Calculated properties

Calculations on tetragonal BaAu₄Al₈Si [I4/mmm, #139] with r2SCAN yield a real permittivity ε′ at 633 nm of -0.05 and an imaginary permittivity ε″ at 633 nm of 8.5. Calculations on triclinic Ra₂Os₇O₁₈ [P1̄, #2] with r2SCAN yield a Drude plasma energy ħΩ_p of 1.10 eV, an RMS Fermi velocity of 1.36 ×10⁵ m/s, a bulk resistivity × electron mean free path of 60.5 ×10⁻¹⁶ Ω m², a minimum plasma frequency of 0.91 eV, a ħω_p (max) of 1.33 eV and a resistivity–mean free path product along the best axis of 43.7 ×10⁻¹⁶ Ω m².